Compound & Space group & Method & Result \\
\hline
BaNi2N4 & Cmmm & r2SCAN meta-GGA & energy above hull (E_hull) 25 meV atom⁻¹; E_coh per atom 4.63 eV atom⁻¹; electronic density of states at the Fermi level N(EF) 0.19 per eV per atom; Sommerfeld constant without mass enhancement 3.22 mJ/(mol K²); crystallographic density Dx 4.95 g/cm3 \\
Sr5Au5Zn2 & C2/m & r2SCAN meta-GGA & energy above hull (E_hull) 54 meV atom⁻¹; E_coh per atom 3.08 eV atom⁻¹; electronic density of states at the Fermi level N(EF) 0.49 per eV per atom; Sommerfeld constant without mass enhancement 13.9 mJ/(mol K²); crystallographic density Dx 7.87 g/cm3; spin-orbit-corrected formation energy per atom -0.670 eV atom⁻¹ \\
Ru2TiIn & P4/mmm & r2SCAN meta-GGA & energy above hull (E_hull) 41 meV atom⁻¹; E_coh per atom 5.38 eV atom⁻¹; electronic density of states at the Fermi level N(EF) 0.76 per eV per atom; Sommerfeld constant without mass enhancement 7.20 mJ/(mol K²); crystallographic density Dx 9.82 g/cm3 \\
BaLa5Se6 & C2/m & r²SCAN+rVV10 & energy above hull (E_hull) 28 meV atom⁻¹; E_coh per atom 5.56 eV atom⁻¹; electronic density of states at the Fermi level N(EF) 0.54 per eV per atom; Sommerfeld constant without mass enhancement 15.4 mJ/(mol K²); crystallographic density Dx 6.21 g/cm3 \\
GdMgZn2 & Fm-3m & r2SCAN meta-GGA & energy above hull (E_hull) 0.0 meV atom⁻¹; E_coh per atom 2.51 eV atom⁻¹; electronic density of states at the Fermi level N(EF) 0.33 per eV per atom; Sommerfeld constant without mass enhancement 3.08 mJ/(mol K²); crystallographic density Dx 6.52 g/cm3 \\
Y2IrPd & P4/mmm & r2SCAN meta-GGA & energy above hull (E_hull) 29 meV atom⁻¹; E_coh per atom 5.76 eV atom⁻¹; electronic density of states at the Fermi level N(EF) 0.63 per eV per atom; Sommerfeld constant without mass enhancement 5.96 mJ/(mol K²); crystallographic density Dx 9.55 g/cm3; spin-orbit-corrected formation energy per atom -0.880 eV atom⁻¹ \\
SrAuVTe3 & P2_1/m & r²SCAN+rVV10 & energy above hull (E_hull) 119 meV atom⁻¹; E_coh per atom 3.87 eV atom⁻¹; electronic density of states at the Fermi level N(EF) 0.58 per eV per atom; Sommerfeld constant without mass enhancement 8.16 mJ/(mol K²); crystallographic density Dx 7.31 g/cm3; spin-orbit-corrected formation energy per atom -0.830 eV atom⁻¹ \\
AgMnSe2 & P3m1 & r2SCAN meta-GGA & energy above hull (E_hull) 36 meV atom⁻¹; E_coh per atom 3.29 eV atom⁻¹; electronic density of states at the Fermi level N(EF) 0.40 per eV per atom; Sommerfeld constant without mass enhancement 3.72 mJ/(mol K²); crystallographic density Dx 6.12 g/cm3 \\